1. CdZnTe2 (I-42d), (102) surface, ending in Te over Cd2Zn2Te2: r2SCAN+rVV10 E_surf 0.4 J/m2
2. Cd2GeTe4 (I-4): SCAN electron effective mass m* 0.10 m_0
3. Sc3Au2In2 (Cmmm): r²SCAN elastic stiffness constant C11 125 GPa, elastic stiffness constant C12 80.5 GPa, elastic stiffness constant C13 67.7 GPa, elastic stiffness constant C22 155 GPa, elastic stiffness constant C23 35.6 GPa, elastic stiffness constant C33 124 GPa
4. InGaAlP3 (P63mc): PBEsol harmonic average of the effective mass of holes over crystal directions 0.289 m_0, shear modulus (VRH average) 40.72 GPa, Hill Young's modulus E_H 104.0 GPa, elastic modulus C11 135.9 GPa, elastic modulus C12 52.97 GPa
5. CoTa2S6 (P-1): r2SCAN+rVV10 density 5.48 g/cm³, decomposition energy ΔE_d (compound minus competing phases) 69 meV per atom, atomisation energy per atom 5.37 eV atom⁻¹
6. Hf4Ni3Cu (Pmm2): r²SCAN resistivity–mean free path product along the worst axis 25.4 ×10⁻¹⁶ Ω m²
7. NaAlVF6 (P-31c): r2SCAN+U Curie–Weiss temperature -2.2 K
8. AuCr2Te4 (Fd-3m): r2SCAN+rVV10 EFG tensor eigenvalue V_zz for Au 0.00 ×10²¹ V/m², EFG tensor eigenvalue V_zz for Cr -0.53 ×10²¹ V/m², η of the EFG at Cr 0.00, absolute value of eQV_zz/h at the chromium nucleus 1.92 MHz, highest ν_NQR(Cr) 0.958 MHz, EFG tensor eigenvalue V_zz for Te 13.1 ×10²¹ V/m²
9. NbIr4Al3 (P4/mmm): r²SCAN shortest Ir–Al distance 2.56 Å, shortest Nb–Ir distance 2.83 Å
10. Sc6Rh5Ga (Immm): r²SCAN plasma frequency ω_p 3.67 eV, square root of the mean-square Fermi velocity 4.26 ×10⁵ m/s, figure of merit ρ_0λ 16.6 ×10⁻¹⁶ Ω m², ω_p,min 3.12 eV, largest intraband plasma frequency 3.96 eV, ρ_0λ along the best axis 14.6 ×10⁻¹⁶ Ω m²
11. Ag2FeBr4 (I-42m): r2SCAN+U+rVV10 hole effective mass in the ab plane 1.3 m_0
12. Sr5SeS4 (C2/m), strontium-site lithium, site 4i at 0.4 0 0.6, in the growth that favours it most: r2SCAN+rVV10 with HSE06 band edges formation energy in the +2 charge state with the Fermi level at the valence band maximum 1.50 eV, formation energy in the 0 charge state with the Fermi level at the valence band maximum 1.50 eV, formation energy in the -1 charge state with the Fermi level at the valence band maximum 2.17 eV